Task: estimate the DFT (PBEsol) result for AlNO4 (space group I-4, tetragonal).
Answer: conventional cell volume (Z = 2) 130.9 Å³

Task: estimate the DFT (r2SCAN) result for Al5P2AsSb2 (space group Imm2, orthorhombic).
Answer: conventional cell volume 485.1 Å³ and number of atoms in the cell 20

Q: What does vdW-DF3-opt1 give for As2PS6 (space group P-31m, trigonal)?
A: The conventional cell volume is 181.6 Å³ and the number of formula units Z is 1.

Q: What does hybrid DFT (HSE06) give for BaLa2O4 (space group Cmcm, orthorhombic)?
A: The conventional cell volume is 511.8 Å³, the number of atoms in the cell is 28 and the volume per atom is 18.28 Å³.

Q: What does DFT (PBEsol) give for ordered Ge2.5Si0.5N4 (space group I-4, tetragonal)?
A: The conventional cell volume (28 atoms) is 311.6 Å³.

Task: estimate the PET-OMat-S+D3(BJ) (machine-learned potential) result for NaLi2LaP2 (space group P-3m1, trigonal).
Answer: conventional cell volume (Z = 1) 108.7 Å³

Task: estimate the HSEsol+SOC result for Sc5Ru4In (space group P4/mmm).
Answer: conventional cell volume 170.1 Å³, number of atoms in the cell 10 and volume per atom 17.01 Å³

Task: estimate the DFT (PBEsol) result for La4YZr3Bi2Sb2 (space group C2, monoclinic).
Answer: conventional cell volume 679.6 Å³ and number of atoms in the cell 24

Q: What does hybrid DFT (HSE06) give for LiAcTiO4 (space group I-4, tetragonal)?
A: The conventional cell volume is 198.8 Å³ and the number of atoms in the cell is 14.

Q: What does r²SCAN+rVV10 give for TlTi2SbO6 (space group R3, rhombohedral)?
A: The conventional cell volume (hexagonal axes) is 471.0 Å³ and the number of formula units Z is 3.

Q: What does DFT (PBEsol) give for InGa5Al2As8 (space group C2)?
A: The conventional cell volume is 746.9 Å³ and the number of atoms in the cell is 32.

Q: What does DFT (PBEsol) give for Ge5Sn2C (space group Cmm2)?
A: The conventional cell volume (16 atoms) is 356.6 Å³.